Computed values

formula & space group & theory & remark & result \\
\hline
triclinic Mg$_2$STe & P1 & SevenNet-l3i5 (machine-learned potential) & - & cell volume V 452.0 Å³; number of formula units Z 4 \\
Cs2Cd2SSe2 & C2/m & HSE06 & - & cell volume V 480.8 Å³; number of formula units Z 2 \\
orthorhombic As$_2$La$_3$P & Immm & PET-MAD-S 1.6 (machine-learned potential) & - & volume of the conventional unit cell (Z = 2) 341.8 Å³ \\
FeB-type HfSi & Pnma & HSE06 & - & cell volume 135.9 Å³; number of formula units Z 4 \\
Rb8Ba6Lu6SnTe7O42 & R-3 & r2SCAN & - & cell volume V (hexagonal axes, 210 atoms) 2969 Å³; volume per atom 14.14 Å³ \\
AlNbSe₂Te₂ & P6̄m2, #187 & r2SCAN+D3(BJ) & - & volume of the conventional unit cell (6 atoms) 143.9 Å³ \\
rhombohedral Ba$_3$O$_9$Y$_4$ & R3 & PET-MAD-S 1.6 (machine-learned potential) & doubtful & unit cell volume (hexagonal axes, Z = 3) 820.2 Å³; volume per atom 17.09 Å³ \\
Pt4Co4Ge & I4/mmm & PBEsol & - & cell volume 233.3 Å³; number of formula units Z 2 \\
orthorhombic CaMgSn & Pnma & r2SCAN & - & volume of the conventional unit cell (Z = 4) 322.4 Å³; volume per atom 26.87 Å³ \\
Hf2CN & R-3m & r2SCAN & - & cell volume (hexagonal axes) 144.7 Å³; number of atoms in the cell 12; volume per atom 12.06 Å³ \\
rhombohedral N$_3$Na & R$\bar{3}$m & HSE06+D3 & - & unit-cell volume (hexagonal axes) 169.3 Å³; number of formula units Z 3 \\
orthorhombic CN$_2$Ta$_3$ & Amm2 & MACE-MPA-0 (machine-learned potential) & - & cell volume V 138.1 Å³; number of atoms in the cell 12; volume per atom 11.51 Å³ \\
tetragonal AlMg$_3$Zr$_4$ & P4/mmm & MS-B86bl & - & unit cell volume (Z = 1) 170.4 Å³; volume per atom 21.30 Å³ \\
cubic CrO$_6$OsSr$_2$ & Fm$\bar{3}$m & r2SCAN & - & unit cell volume 474.8 Å³; number of atoms in the cell 40 \\
rhombohedral CGe$_3$Si$_3$Zr & R3m & r2SCAN & - & conventional cell volume (hexagonal axes, 24 atoms) 477.2 Å³; volume per atom 19.88 Å³ \\
ScAuAgGa & F-43m & PET-OMAD-S (machine-learned potential) & - & unit cell volume (16 atoms) 273.8 Å³ \\